Simulation summary

Q: What does r2SCAN give for LaYRhPd [Amm2]?
A: The field gradient Vzz (Rh) is 7.21 ×10²¹ V/m², the field gradient's asymmetry (Rh) is 0.94, the field gradient Vzz (Pd) is 7.97 ×10²¹ V/m², the field gradient's asymmetry (Pd) is 0.16, the quadrupole coupling size (Pd) is 127 MHz and the highest NQR line (Pd) is 37.9 MHz.

Q: What does r2SCAN + spin-orbit coupling give for n-type carriers in IrGa3 [P4_2/mnm] (remark: The undoped crystal's own electrons and holes change the coefficient by 10 μV/K or more up to 10¹⁹ per cm³ at 300 K, up to 10²⁰ at 600 K and up to 10²⁰ at 900 K, and the second set's often at heavier doping and lower temperature too. Those values, of which some even have their sign reversed, hang on the gap, and on giving electrons and holes the same relaxation time. HSE06 gives these bands no gap)?
A: The Seebeck coefficient at 300 K (doping 1e+18 per cm³) is 20 μV/K, the Seebeck coefficient at 300 K (doping 1e+19 per cm³) is -31 μV/K, the Seebeck coefficient at 300 K (doping 1e+20 per cm³) is -65 μV/K and the Seebeck coefficient at 300 K (doping 1e+21 per cm³) is -48 μV/K.

Q: What does PBEsol give for KRhF6 [R-3] (remark: doubtful: two programs disagree under PBEsol)?
A: The volume is 19 Å³ per atom.

Task: estimate the WC result for zinc-blende indium bismuthide.
Answer: density of states within about 0.4 eV of the Fermi level 0.128 states/eV per atom

Q: What does r2SCAN give for HgCdO2 [C2/m] (evaluated at temperature T = 600 K)?
A: The median speed (heat carriers along the worst direction) is 1.3 km/s and the median lifetime (heat carriers along the worst direction) is 11 ps.

Task: estimate the r2SCAN result for Li4Ta3NbO12 [R3] (remark: signs depend on the cell's orientation).
Answer: ions' part of the Pockels coefficient (r33) -23.4 pm/V, ions' part of the Pockels coefficient (r51) -12.4 pm/V, ions' part of the Pockels coefficient (r13) -7.72 pm/V, ions' part of the Pockels coefficient (r22) 3.27 pm/V, ions' part of the Pockels coefficient (r11) 0.27 pm/V and ions' part of the Pockels coefficient (r41) 0.02 pm/V

Task: estimate the r2SCAN result for Mg4HfPd15 [P4/mmm].
Answer: interband ε2 (3 eV) 11 and interband ε2 (5 eV) 5.8

Task: estimate the r2SCAN result for HfZr3Ge2 [Fmm2].
Answer: states at the Fermi level 0.46 per eV per atom

Task: estimate the r2SCAN result for VPdPt [Fddd].
Answer: density 13.70 g/cm³, mean distance to the nearest neighbour 2.673 Å, lattice constant a 5.453 Å, lattice constant b 7.517 Å and lattice constant c 16.68 Å

Task: estimate the HSE06+D3 result for C8H9NOS [P-1] (remark: doubtful).
Answer: hole mass (harmonic mean over directions) 2.854 m_e

Task: estimate the r2SCAN+rVV10 with HSE06 band edges result for Ba_Rb in Rb2Mg5As4 [Cmcm] (defect formation energy minimized over growth conditions).
Answer: formation energy with Fermi level at valence band top (charge +1) -0.92 eV and formation energy with Fermi level at valence band top (charge 0) 1.16 eV

Q: What does r2SCAN+rVV10 with HSE06 band edges give for Sn_Al in CuAlSnSe4 [I-4] (defect formation energy minimized over growth conditions)?
A: The formation energy with Fermi level in mid gap is 0.33 eV.

Q: What does r2SCAN give for DyNiGe2 [Immm]?
A: The nearest neighbours (Ni–Ge) is 2.34 Å, the nearest neighbours (Dy–Ge) is 2.90 Å and the nearest neighbours (Dy–Ni) is 3.09 Å.

Q: What does vdW-DF give for In5N2AsSb2 [R3m] (remark: doubtful: it includes the strain energy of another functional's geometry)?
A: The energy of formation is 0.2 eV per atom.

Task: estimate the r2SCAN result for NdZnSbO [P4/nmm] (evaluated at temperature T = 300 K).
Answer: median speed (heat carriers along the best direction) 1.7 km/s and median lifetime (heat carriers along the best direction) 5.4 ps

Q: What does r2SCAN give for Hf6MoPt [I4/mmm]?
A: The mean interband ε2 from 800 to 2500 nm is 42.

Task: estimate the r2SCAN result for Co4Ti3Al [Im-3m].
Answer: net moment 0.4 μB per atom

Task: estimate the r2SCAN result for Y2HfCu4Ge4 [Immm].
Answer: unscreened plasma energy of free electrons 3.42 eV, least unscreened plasma energy over polarisations 2.60 eV, lowest plasmon 16.08 eV, sunlight absorbed by an opaque piece 48 %, daylight through a 10 nm film 24 % and width of hyperbolic range 0.00 eV

Q: What does vdW-DF3-opt1 give for Zr2WAu [P4/mmm] (remark: doubtful: it includes the strain energy of another functional's geometry)?
A: The energy of formation is -0.3 eV per atom.

Q: What does r2SCAN+D3(BJ) give for CO2 (carbon dioxide) [Pnma]?
A: The hole mass (harmonic mean over directions) is 3.677 m_e.

Q: What does r2SCAN give for LaNiCuGa5 [Imm2]?
A: The states at the Fermi level is 0.38 per eV per atom.

Task: estimate the r2SCAN+rVV10 result for La4AsTe2Se [P2/m].
Answer: plasma frequency 3.06 eV, rms Fermi velocity 5.00 ×10⁵ m/s, resistivity times mean free path 27.7 ×10⁻¹⁶ Ω m², lowest plasma frequency 2.60 eV, highest plasma frequency 3.35 eV and resistivity times mean free path along best axis 23.5 ×10⁻¹⁶ Ω m²

Q: What does PET-OMat-S (machine-learned potential) give for In3AsSb2 [P6_3mc]?
A: The volume is 34 Å³ per atom.

Q: What does HSE06 with r2SCAN's spin-orbit shift give for a WTe2/MoS2 van der Waals heterostructure?
A: The theoretical lower sheet's gap is 2.074 eV and the theoretical upper sheet's gap is 1.139 eV.